{"formula": "Fe3Ir2", "sg": "C2/m", "case": "dilute Sb solute", "xc": "r²SCAN", "solution energy of Sb [eV]": 0.82, "dissolution energy of antimony at saturation [eV]": 1.33, "relaxation volume of the Sb solute [Å3]": 8.4}